{"formula": "ZrMoP", "sg": "Pnma", "xc": "r2SCAN", "NN Mo–P separation [Å]": 2.47, "NN Zr–P separation [Å]": 2.70}
{"formula": "AsScY", "sg": "P4/nmm, no. 129", "xc": "r2SCAN", "first-neighbor distance r(Sc–Sc) [Å]": 2.91, "NN Sc–As separation [Å]": 2.92, "NN Y–As separation [Å]": 3.00}
{"formula": "Ag4CaY5", "sg": "P4/mmm, no. 123", "xc": "r2SCAN", "NN Y–Ag separation [Å]": 3.09, "first-neighbor distance r(Ca–Ca) [Å]": 3.63}
{"formula": "Ca2IrLaSr", "sg": "P4/mmm, no. 123", "xc": "r2SCAN", "NN La–Ir separation [Å]": 2.76, "NN Ca–Ir separation [Å]": 2.90, "NN Sr–Ca separation [Å]": 4.00}
{"formula": "La2Ag4Zn5", "sg": "Fmmm", "xc": "r2SCAN", "NN Ag–Zn separation [Å]": 2.62, "first-neighbor distance r(Zn–Zn) [Å]": 2.74, "NN La–Ag separation [Å]": 3.16}
{"formula": "elpasolite BiF6NaRb2", "xc": "r2SCAN", "NN Na–F separation [Å]": 2.24, "NN Bi–F separation [Å]": 2.25, "NN Rb–F separation [Å]": 3.18}
{"formula": "BaCu4P2", "sg": "Cmmm, no. 65", "xc": "r2SCAN", "NN Cu–P separation [Å]": 2.27, "NN Ba–P separation [Å]": 3.40}
{"formula": "CaSnS2", "sg": "P21/m", "xc": "r²SCAN+rVV10", "NN Sn–S separation [Å]": 2.63, "NN Ca–S separation [Å]": 2.72}